Calculated properties

[r²SCAN+rVV10] BaSrZnAl (space group R3m): unscreened Drude plasma energy = 2.39 eV, lowest principal unscreened plasma frequency = 1.60 eV, lowest plasmon energy ħω_pl = 9.29 eV, plasmonic quality factor −ε1/ε2 at 633 nm = 0.83, αs (opaque sample) = 42 %, fraction of daylight transmitted by a 10-nm-thick film = 52 %
[r2SCAN] BaPdIn4 (space group Cmcm): unscreened Drude plasma energy = 4.57 eV, lowest principal unscreened plasma frequency = 3.62 eV, lowest plasmon energy ħω_pl = 10.99 eV, plasmonic quality factor −ε1/ε2 at 633 nm = 0.91, αs (opaque sample) = 29 %, fraction of daylight transmitted by a 10-nm-thick film = 28 %
[r2SCAN] Sc3MgCo2 (space group P4/mmm): unscreened Drude plasma energy = 3.89 eV, lowest principal unscreened plasma frequency = 3.28 eV, lowest plasmon energy ħω_pl = 13.08 eV, αs (opaque sample) = 48 %, fraction of daylight transmitted by a 10-nm-thick film = 27 %, bandwidth of hyperbolic dispersion = 0.00 eV
[r²SCAN+rVV10] Nb2PdSe6 (space group C2/m): unscreened Drude plasma energy = 1.82 eV, lowest principal unscreened plasma frequency = 0.44 eV, lowest plasmon energy ħω_pl = 20.19 eV, αs (opaque sample) = 61 %, fraction of daylight transmitted by a 10-nm-thick film = 36 %, bandwidth of hyperbolic dispersion = 0.00 eV